Simulation summary

Cs2TeSe8 in P-1 by r²SCAN+rVV10 => conventional cell volume 372.6 Å³, number of formula units Z 1
Sc3CuO in Pm-3m by MS0 => conventional cell volume (Z = 1) 81.88 Å³
Pb3PoS2 in R-3m by r²SCAN+rVV10 => conventional cell volume (hexagonal axes) 534.2 Å³, number of formula units Z 3
O3-NaCoO2 in R-3m by LDA => volume of the unit cell (hexagonal axes) 107.5 Å³, number of atoms in the cell 12, volume per atom 8.956 Å³